Computed values

Task: estimate the DFT-r2SCAN result for Al4Y3LaO12 [R32, No. 155] (remark: has imaginary modes; without LO-TO splitting).
Answer: highest phonon wavenumber at q = 0 (without LO–TO splitting) 773 cm-1

Q: What does DFT-r2SCAN give for SnGeSe4 [P-42c, No. 112] (remark: without LO-TO splitting)?
A: The highest phonon wavenumber at q = 0 (without LO–TO splitting) is 306 cm-1.

Q: What does r2SCAN+rVV10 give for PdTeO3 [P2_1/m, No. 11] (remark: without LO-TO splitting)?
A: The highest phonon wavenumber at q = 0 (without LO–TO splitting) is 702 cm-1.

Task: estimate the PET-OMat-S (machine-learned potential) result for In3SbTe2 [Immm] (at 2 GPa) (remark: without LO-TO splitting).
Answer: highest phonon wavenumber at q = 0 (without LO–TO splitting) 120 cm-1

Task: estimate the DFT-r2SCAN result for MoRu3 [P-6m2] (remark: without LO-TO splitting).
Answer: highest phonon wavenumber at q = 0 (without LO–TO splitting) 227 cm-1

Task: estimate the DFT-r2SCAN result for Bi2Ge2O7 [C2/m] (remark: without LO-TO splitting).
Answer: highest phonon wavenumber at q = 0 (without LO–TO splitting) 909 cm-1

Q: What does rVV10 give for Re2NiO8 [P-3m1, No. 164] (+1% equibiaxial strain in (0001)) (remark: without LO-TO splitting)?
A: The highest phonon wavenumber at q = 0 (without LO–TO splitting) is 974 cm-1.

Task: estimate the r2SCAN+rVV10 result for PtP2S6 [R3, No. 146] (remark: without LO-TO splitting).
Answer: highest phonon wavenumber at q = 0 (without LO–TO splitting) 585 cm-1

Task: estimate the DFT-r2SCAN result for Cu2Ni [I4/mmm, No. 139] (-2.4% axial strain along [110] at fixed cross-section) (remark: without LO-TO splitting).
Answer: highest phonon wavenumber at q = 0 (without LO–TO splitting) 269 cm-1

Q: What does DFT-PBEsol give for SrGeBr [R-3m] (remark: doubtful: it relaxed to a cell whose proportions differ from the given one's by over 8%; without LO-TO splitting)?
A: The highest phonon wavenumber at q = 0 (without LO–TO splitting) is 210 cm-1.

Q: What does DFT-r2SCAN give for AlGa2BSb4 [P3m1, No. 156] (ε_biax = +2% in the (0001) plane, all other strains zero) (remark: without LO-TO splitting)?
A: The highest phonon wavenumber at q = 0 (without LO–TO splitting) is 515 cm-1.

Task: estimate the MACE-MPA-0 (machine-learned potential) result for K2AgOBr [P4/mmm] (remark: without LO-TO splitting).
Answer: highest phonon wavenumber at q = 0 (without LO–TO splitting) 524 cm-1